Computed values

| Compound | Space group | Functional | Remark | Result |
|---|---|---|---|---|
| AsGaInP | Pmn21 | PET-OMat-S (machine-learned potential) | - | unit cell volume 200.5 Å³; number of formula units Z 2 |
| orthorhombic As2O5 | - | r²SCAN | - | unit cell volume (28 atoms) 343.3 Å³ |
| rock-salt PbSe | Fm-3m | PBE | - | unit cell volume (8 atoms) 239.8 Å³ |
| lanthanum indium gallium oxide (La3In2Ga3O12) | Ia-3d | r²SCAN | - | unit cell volume (160 atoms) 2179 Å³ |
| copper aluminum oxide (CuAl2O4) | I41/amd | HSE06 | - | unit cell volume (Z = 4) 261.2 Å³ |
| strontium lanthanum titanium oxide (SrLa2TiO6) | R-3 | LAK | - | unit cell volume (hexagonal axes) 452.4 Å³; number of formula units Z 3; volume per atom 15.08 Å³ |
| AgF2H | R-3m | PET-MAD-S 1.6 (machine-learned potential) | - | unit cell volume (hexagonal axes, Z = 3) 166.1 Å³ |
| ytterbium nickel phosphide (Yb2Ni12P7) | P-6 | PBE+D3 | - | unit cell volume (21 atoms) 250.1 Å³ |
| CdI2-type SiS2 | P-3m1 | LDA | - | unit cell volume (Z = 1) 51.75 Å³ |
| BaMn2NP | Cmcm | MACE-MPA-0 (machine-learned potential) | not the ground state | unit cell volume 317.7 Å³; number of atoms in the cell 20; volume per atom 15.89 Å³ |
| lithium hafnium oxide (Li8HfO6) | R-3 | SevenNet-0 (machine-learned potential) | - | unit cell volume (hexagonal axes, 45 atoms) 408.9 Å³ |
| cerium iridium cobalt silicide (CeIrCoSi2) | I-4m2 | PBEsol | - | unit cell volume 156.5 Å³; number of formula units Z 2 |
| Zr7Sn15TaMoO48 | P1 | r²SCAN | - | unit cell volume 877.7 Å³; number of formula units Z 1 |
| ordered Mg0.25Cd0.75Se | P-43m | PET-MAD-S 1.6 (machine-learned potential) | - | unit cell volume (8 atoms) 225.1 Å³ |
| rubidium indium iron fluoride (RbIn2FeF10) | Pmma | PBE+U | - | unit cell volume (Z = 2) 423.6 Å³; volume per atom 15.13 Å³ |
| magnesium tin selenide (Mg2SnSe4) | Cmc21 | PBEsol | - | unit cell volume 650.7 Å³; number of atoms in the cell 28; volume per atom 23.24 Å³ |